[HSE06] Ru₂OBr₈ (C2/m, monoclinic): calculated energy gap = 0.80 eV
[HSE06] C₈H₆BrIN₂O₃ (P1̄, triclinic): calculated energy gap = 2.82 eV
[HISS] Sr₂Cu (I4/mcm, tetragonal), on the lattice of Sr2Au: calculated energy gap = 0.00 eV
[HSE06] Ba₃CaTe₂O₉ (P3̄m1, trigonal): calculated energy gap = 0.00 eV
[HSE06] Sr2ThZrN4 (P2/m): calculated energy gap = 1.02 eV
[HSE06] CaCu3Ti4O12 (Im-3): calculated energy gap = 3.23 eV; vs experiment: band gap 1.27 eV (indirect)
[GLLB-SC] InAl3As4 (P3m1), on the lattice of InAl3P4: calculated energy gap = 1.98 eV
[rev-vdW-DF2] HfZrSnS3Se3 (Cm), on the lattice of HfZrTiS3Se3 (remark: doubtful: the gap is so narrow that the bands may be crossed or inverted): calculated energy gap = 0.09 eV
[r²SCAN] Ti2NiRh2CuAl2 (P-4m2): calculated energy gap = 0.00 eV
[r²SCAN] NiSn (P6₃/mmc, hexagonal): calculated energy gap = 0.00 eV
[BLYP] K₃Nb₂AsSe₁₁ (Cc, monoclinic) (remark: it relaxed far from the starting structure): calculated energy gap = 1.23 eV
[HSE06] YO (Pmmn, orthorhombic): calculated energy gap = 0.49 eV